{"formula": "NaCeCuCl₆", "sg": "#15", "xc": "r2SCAN+rVV10", "quadrupole coupling size (Cu) [MHz]": 63.3, "highest NQR line (Cu) [MHz]": 31.7}
{"formula": "2H-YCuO₂", "case": "Cu interstitial, under the most favorable growth conditions for the defect", "xc": "r2SCAN with HSE06 band edges", "remark": "further charges may be stable", "formation energy with Fermi level at valence band top (charge +1) [eV]": 0.06, "formation energy with Fermi level at valence band top (charge 0) [eV]": 2.75}